r2SCAN+rVV10 gives CrB6H16 [P-1] a Cv (T = 50 K) of 37 J/(mol K), a Cv (T = 100 K) of 76 J/(mol K), a Cv (T = 200 K) of 140 J/(mol K), a Cv (T = 298 K) of 202 J/(mol K), a Cv (T = 600 K) of 347 J/(mol K) and a Cv (T = 1000 K) of 448 J/(mol K). PBEsol+DMFT gives Co$_2$Pt$_2$Ni [Imm2, #44] (-0.75% equibiaxial strain in (001)) an electronic specific-heat coefficient γ of 80.40 mJ/(mol K²). r2SCAN meta-GGA predicts that ZnGeAs$_2$ (zinc germanium arsenide) [P$\bar{4}$m2, #115] has a hull distance of 27 meV atom⁻¹, an E$_{coh}$ of 2.97 eV/atom, a total density of states (TDOS) at E$_F$ of 0.02 per eV per atom, a Sommerfeld parameter γ from the bare DOS at E$_F$ of 0.24 mJ/(mol K²) and a density of 5.31 g/cc. Experiment gives ZnGeAs2 (chalcopyrite, I-42d) a density of 5.32 g/cm³. PBEsol+DMFT gives HfV3Ga2N2 [P3m1] an electronic specific-heat coefficient γ of 18.992 mJ/(mol K²). r2SCAN meta-GGA predicts that SrNi$_6$Zn$_6$ [Immm, #71] has a hull distance of 66 meV atom⁻¹, an E$_{coh}$ of 3.14 eV/atom, a total density of states (TDOS) at E$_F$ of 0.50 per eV per atom, a Sommerfeld parameter γ from the bare DOS at E$_F$ of 15.3 mJ/(mol K²) and a density of 7.83 g/cc. r2SCAN meta-GGA predicts that Li2CuO2 [Immm] has a phonon entropy S$_{ph}$(50 K) of 3.0 J/(mol K), a phonon entropy S$_{ph}$(100 K) of 13.5 J/(mol K), a phonon entropy S$_{ph}$(200 K) of 45.5 J/(mol K), a phonon entropy S$_{ph}$(298 K) of 77.5 J/(mol K), a phonon entropy S$_{ph}$(600 K) of 151.0 J/(mol K) and a phonon entropy S$_{ph}$(1000 K) of 211.5 J/(mol K). r2SCAN+rVV10 gives amorphous As$_{13}$S$_{29}$Se$_{58}$ (remark: a learned potential made the glass) a lattice vibrational entropy at room temperature of 4.91 k_B per atom and a phonon zero-point energy of 30.0 meV atom⁻¹. r2SCAN meta-GGA gives α-pentatantalum trisilicide (Ta5Si3) a Cv (T = 50 K) of 45.6 J/(mol K), a Cv (T = 100 K) of 106.4 J/(mol K), a Cv (T = 200 K) of 160.0 J/(mol K), a Cv (T = 298 K) of 179.2 J/(mol K), a Cv (T = 600 K) of 194.4 J/(mol K) and a Cv (T = 1000 K) of 197.6 J/(mol K). Experimentally, it has a heat capacity of 181.34 J/(mol K) (298.15 K). PBEsol+DMFT gives MgHfFe$_4$ [F$\bar{4}$3m, #216] an electronic specific-heat coefficient γ of 99.12 mJ/(mol K²). r2SCAN meta-GGA predicts that HfNbPt$_4$ [C2/m, #12] has a hull distance of 58 meV atom⁻¹, an E$_{coh}$ of 6.86 eV/atom, a total density of states (TDOS) at E$_F$ of 0.29 per eV per atom, a Sommerfeld parameter γ from the bare DOS at E$_F$ of 4.02 mJ/(mol K²), a density of 17.44 g/cc and a heat of formation with spin-orbit effects included of -0.916 eV/atom. PBEsol+DMFT predicts that the (100) surface of Nb4W5 [I4/mmm] (9.6 Å film) has an electronic specific-heat coefficient γ of 25.839 mJ/(mol K²). r2SCAN meta-GGA gives BaMgRhSi [P4/nmm, #129] a hull distance of 93 meV atom⁻¹, an E$_{coh}$ of 4.03 eV/atom, a total density of states (TDOS) at E$_F$ of 0.35 per eV per atom, a Sommerfeld parameter γ from the bare DOS at E$_F$ of 3.28 mJ/(mol K²) and a density of 4.43 g/cc. r2SCAN meta-GGA gives Sc$_6$BiSb$_2$As$_3$ [C2/m, #12] a hull distance of 25 meV atom⁻¹, an E$_{coh}$ of 4.63 eV/atom, a total density of states (TDOS) at E$_F$ of 0.16 per eV per atom, a Sommerfeld parameter γ from the bare DOS at E$_F$ of 4.7 mJ/(mol K²), a density of 5.67 g/cc and a heat of formation with spin-orbit effects included of -1.287 eV/atom. r2SCAN meta-GGA predicts that Ti$_9$Ga$_2$Al [P4/mmm, #123] has a hull distance of 17 meV atom⁻¹, an E$_{coh}$ of 4.60 eV/atom, a total density of states (TDOS) at E$_F$ of 0.87 per eV per atom, a Sommerfeld parameter γ from the bare DOS at E$_F$ of 24.6 mJ/(mol K²) and a density of 5.07 g/cc. r2SCAN meta-GGA predicts that V$_2$PdPt [Cmmm, #65] has a hull distance of 60 meV atom⁻¹, an E$_{coh}$ of 5.22 eV/atom, a total density of states (TDOS) at E$_F$ of 0.91 per eV per atom, a Sommerfeld parameter γ from the bare DOS at E$_F$ of 8.60 mJ/(mol K²), a density of 11.78 g/cc and a heat of formation with spin-orbit effects included of -0.435 eV/atom. r2SCAN meta-GGA gives YIrAl2 [Cmcm] a hull distance of 38 meV atom⁻¹, an E$_{coh}$ of 5.53 eV/atom, a total density of states (TDOS) at E$_F$ of 0.60 per eV per atom, a Sommerfeld parameter γ from the bare DOS at E$_F$ of 5.64 mJ/(mol K²), a density of 7.30 g/cc and a heat of formation with spin-orbit effects included of -0.924 eV/atom. r2SCAN meta-GGA gives amorphous Ta71N29 (remark: a learned potential made the glass; some cells are partly ordered) a total density of states (TDOS) at E$_F$ of 0.47 per eV per atom and a bare band specific-heat coefficient γ$_b$ of 1.3 ×10⁻⁴ k_B/K per atom. r2SCAN meta-GGA gives Ni$_{15}$CuSb$_4$ [P4/mmm, #123] a hull distance of 35 meV atom⁻¹, an E$_{coh}$ of 4.26 eV/atom, a total density of states (TDOS) at E$_F$ of 0.52 per eV per atom, a Sommerfeld parameter γ from the bare DOS at E$_F$ of 24.4 mJ/(mol K²), a density of 9.74 g/cc and a heat of formation with spin-orbit effects included of -0.064 eV/atom. PET-OMAD-S (machine-learned potential) predicts that cotunnite-type barium fluoride (BaF2) has a softest optical mode frequency at q = 0 (negative if unstable) of 37.59 cm^-1, an average linear CTE at room temperature of 24.42 ×10⁻⁶ K⁻¹, a mode-averaged Grüneisen parameter at room temperature of 1.837, a molar heat capacity at constant pressure and 300 K of 72.81 J/(mol K) and an entropy (298.15 K) of 101.10 J/(mol K). Experimentally, BaF2 (CaF2 structure, Fm-3m) has a Grüneisen parameter of 1.57 (thermodynamic). Experimentally, BaF2 (Fm-3m) has a heat capacity of 71.2 J/(mol K) (298 K) and a standard entropy of 96.4 J/(mol K) (298 K). r2SCAN meta-GGA gives Au$_4$InBiSb$_2$ [I4/mmm, #139] a hull distance of 39 meV atom⁻¹, an E$_{coh}$ of 2.99 eV/atom, a total density of states (TDOS) at E$_F$ of 0.45 per eV per atom, a Sommerfeld parameter γ from the bare DOS at E$_F$ of 8.40 mJ/(mol K²), a density of 11.9 g/cc and a heat of formation with spin-orbit effects included of -0.042 eV/atom. r2SCAN meta-GGA gives Mg$_2$Cu$_3$Zn [P6$_3$/mmc, #194] a hull distance of 0.0 meV atom⁻¹, an E$_{coh}$ of 2.94 eV/atom, a total density of states (TDOS) at E$_F$ of 0.34 per eV per atom, a Sommerfeld parameter γ from the bare DOS at E$_F$ of 4.86 mJ/(mol K²) and a density of 5.86 g/cc. r2SCAN meta-GGA gives Sc3ZrCu8 [P3m1] a hull distance of 30 meV atom⁻¹, an E$_{coh}$ of 4.28 eV/atom, a total density of states (TDOS) at E$_F$ of 0.73 per eV per atom, a Sommerfeld parameter γ from the bare DOS at E$_F$ of 20.5 mJ/(mol K²) and a density of 6.89 g/cc. r2SCAN meta-GGA gives NbPd$_5$Al [P4/mmm, #123] a hull distance of 57 meV atom⁻¹, an E$_{coh}$ of 4.91 eV/atom, a total density of states (TDOS) at E$_F$ of 0.25 per eV per atom, a Sommerfeld parameter γ from the bare DOS at E$_F$ of 4.20 mJ/(mol K²) and a density of 9.93 g/cc. r2SCAN+rVV10, harmonic predicts that CaY$_6$Te$_8$ [Fm$\bar{3}$m, #225] has an upper-to-lower edge frequency ratio of the lowest phonon band gap (r2SCAN, 1 if no gap) of 1.07, a zero-point energy (ZPE) calculated with r2SCAN of 21.6 meV atom⁻¹ and a S$_{vib}$(298 K, r2SCAN) of 630 J/(mol K).